Calculated properties

GaPt$_2$SbZr$_2$ (I$\bar{4}$2d, no. 122) was studied in r²SCAN, where its electron density-of-states effective mass equals 1.6 m₀, its effective density of states in the conduction band at room temperature equals 5.2e+19 cm^-3, its energy separation between the two lowest conduction bands equals 0.00 eV, its hole effective mass m$_h$* equals 1.2 m₀, its hole density-of-states effective mass equals 3.7 m₀ and its effective DOS N$_v$ (T = 300 K) equals 1.8e+20 cm^-3.
Within r2SCAN+rVV10, RbTmSnI6 (P312) is found to have an electron density-of-states effective mass of 2.6 m₀, an effective density of states in the conduction band at room temperature of 1.1e+20 cm^-3, an energy separation between the two lowest conduction bands of 0.16 eV, a hole effective mass m$_h$* of 4.6 m₀, a hole density-of-states effective mass of 5.7 m₀ and an effective DOS N$_v$ (T = 300 K) of 3.4e+20 cm^-3.